formula  space group  system  method  result
Sr5Cu4  P63/mcm, No. 193  -  r2SCAN  reflectance dip wavelength 410 nm; reflectivity at the dip 40 %
CaCo2Si  R-3m, No. 166  -  r2SCAN with spin–orbit coupling  magnetocrystalline anisotropy K -0.58 MJ/m³; E_MAE -0.13 meV per magnetic atom; spin magnetisation 0.50 T
K5CuO2Se  P4/mmm  -  r2SCAN+rVV10  density of states effective mass for electrons 2.3 m_0; NC (300 K) 8.5e+19 cm^-3; energy distance from the lowest conduction band to the next 1.52 eV; valence-band hole effective mass 4.9 m_0; valence band DOS mass 9.6 m_0; effective density of states in the valence band at 300 K 7.5e+20 cm^-3
C8H12O2  P21, No. 4  -  r2SCAN+rVV10  splitting of the top two valence bands 0.00 eV
RbK3Tl4Br8  R-3m  -  r2SCAN+rVV10 shifted to the HSE06 gap  refractive index perpendicular to the c axis at 589 nm 1.93; index of refraction for c-polarized light (589 nm) 1.94
CoSc2IO8  Cmmm, No. 65  -  r2SCAN  2p-projected electron count per O site in the occupied bands 5.0; mean energy of the filled oxygen 2p states measured from the valence band edge -2.78 eV
NaLiWCl6  P-31c, No. 163  -  r2SCAN+U  net magnetic moment μ 0.00 μB/atom
CrRuP  Pnma, No. 62  biaxial ε∥ = +2.4%, (001) plane  SevenNet-l3i5 (machine-learned potential)  cell volume per atom 13.5 Å³ per atom
LaTi2Zn9  R-3m  -  r2SCAN  ρλ along the worst axis 44.0 ×10⁻¹⁶ Ω m²
LiO(11-20)/LiTaO3(11-20) interface  -  -  r2SCAN+rVV10  work of separation (WoS) 1.77 J/m²; d_min (film–substrate) 1.74 Å; interfacial dipole energy -1.58 eV
Ca2ZnPuO6  P21/c, No. 14  -  r2SCAN+U  2p-projected electron count per O site in the occupied bands 4.9; mean energy of the filled oxygen 2p states measured from the valence band edge -2.69 eV
AcCoSi  P213, No. 198  -  r2SCAN  density 8.24 g/cc; E_compound − E_competing phases 32 meV per atom; cohesive energy per atom 4.82 eV per atom; N(EF) 0.38 per eV per atom
TiVW  Imma, No. 74  -  r2SCAN  modulus of rigidity (G) 50.6 GPa; modulus of elasticity 140 GPa; Poisson's ratio ν 0.38; density 9.86 g/cc; K 192 GPa; universal anisotropy index A^U 0.26
Rh3InPbS2  R-3m, No. 166  -  HSE06  calculated band-gap energy (incl. SOC) 0.00 eV
Nb3MoTe8  Pm  -  optB86b-vdW  net magnetic moment μ 0.00 μB/atom
NpCo2  Fd-3m  -  r2SCAN  average DOS within approximately ±0.2 eV of the Fermi level 1.568 states/eV per atom